Task: estimate the r2SCAN result for Fe5Co6Si (space group Immm, orthorhombic).
Answer: mean Fe Bader volume 10.6 Å3, mean Co Bader volume 11.7 Å3 and mean Si Bader volume 12.5 Å3

Q: What does r²SCAN+rVV10 shifted to the HSE06 gap give for Rb6Au2Br3Cl (space group C2/m, monoclinic)?
A: The refractive index at 36° from [001] at a wavelength of 589 nm is 1.84, the refractive index for 589 nm light polarised at an angle of 50° to the a-axis is 1.85 and the refractive index n along [010] at λ = 589 nm is 1.87.

Task: estimate the HSE06 result for BaGa2 (space group I41/amd, tetragonal) (remark: doubtful: it includes the strain energy of another functional's geometry).
Answer: formation enthalpy -0.4 eV/atom

Task: estimate the r²SCAN+U result for MgCo3MnO8 (space group C2, monoclinic).
Answer: size of the Mn NMR quadrupolar coupling CQ 13.1 MHz and highest pure quadrupole resonance frequency of manganese 3.83 MHz

Q: What does r²SCAN+rVV10 give for CsTlPaBr6 (space group P-31c, trigonal)?
A: The energy offset ΔE to the next same-spin valence band is 0.00 eV and the energy separation between the spin-up and spin-down valence-band maxima is 2.07 eV.

Task: estimate the PBEsol result for Ba2GeTe3 (space group P-3m1) (on the lattice of Ba2SnTe3).
Answer: theoretical band gap 1.1 eV

Q: What does r2SCAN give for Y3O3Se (space group R-3, rhombohedral)?
A: The one-dimensional r.m.s. amplitude of vibration of yttrium atoms at 0 K is 0.035 angstrom, the one-dimensional r.m.s. amplitude of vibration of oxygen atoms at 0 K is 0.055 angstrom and the one-dimensional r.m.s. amplitude of vibration of selenium atoms at 0 K is 0.039 angstrom.

Q: What does r2SCAN give for Zr2Ni2InSb (space group I-42d, tetragonal)?
A: The single-crystal elastic constant C11 is 251 GPa, the single-crystal elastic constant C12 is 69.1 GPa, the single-crystal elastic constant C13 is 70.1 GPa, the single-crystal elastic constant C33 is 246 GPa, the single-crystal elastic constant C44 is 69.8 GPa and the single-crystal elastic constant C66 is 70.3 GPa.

Task: estimate the vdW-DF-cx result for GeSbTe3 (space group R3m, rhombohedral).
Answer: mean atomic volume 29 Å^3/atom

Task: estimate the r²SCAN+rVV10 result for AcAgTeSe (space group R-3m, rhombohedral).
Answer: electric field gradient Vzz at Ag -0.38 ×10²¹ V/m², Ag quadrupolar asymmetry parameter ηQ 0.00, electric field gradient Vzz at Ac 11.9 ×10²¹ V/m², Ac quadrupolar asymmetry parameter ηQ 0.00, electric field gradient Vzz at Te -9.88 ×10²¹ V/m² and Te quadrupolar asymmetry parameter ηQ 0.00

Task: estimate the r2SCAN result for TiTaN3 (space group Ibca).
Answer: formation enthalpy -1.4 eV/atom

Task: estimate the HSE06+SOC result for electrons as charge carriers in 6R-calcium disilicide.
Answer: maximum S²σ/τ at 300 K 1.6 ×10¹⁰ W/(m K² s) and maximum S²σ/τ at 600 K 6.0 ×10¹⁰ W/(m K² s)

Task: estimate the HSE06+D3 result for a sheet of SiSe2 (space group P-4m2) (2 layers).
Answer: cleavage energy Ecl 0.2 J/m2

Task: estimate the r2SCAN result for YCuSeS (space group P3m1, trigonal) (at 300 kelvin).
Answer: single-grain lattice thermal conductivity κl (a axis, 100 nm grain) 2.2 W/(m·K), b-axis κph within one 100 nm crystallite 2.2 W/(m·K) and lattice thermal conductivity κL of an individual 100 nm crystallite along the c axis 1.3 W/(m·K)

Task: estimate the r2SCAN result for ZrPt9Zn2 (space group P4/mmm, tetragonal).
Answer: unscreened plasma energy of the conduction electrons 4.53 eV, minimum unscreened plasma energy over polarizations 3.45 eV, solar energy absorption of an opaque layer 38 %, daylight transmittance of a 10 nm film 11 %, bandwidth of hyperbolic dispersion 0.00 eV and average interband contribution to Im(ε) in the 800–2500 nm range 37

Q: What does r²SCAN+rVV10 give for Y2TeSe2 (space group Immm, orthorhombic) (at 600 kelvin)?
A: The single-grain lattice thermal conductivity κl (a axis, 100 nm grain) is 2.0 W/(m·K), the b-axis κph within one 100 nm crystallite is 2.2 W/(m·K) and the lattice thermal conductivity κL of an individual 100 nm crystallite along the c axis is 1.0 W/(m·K).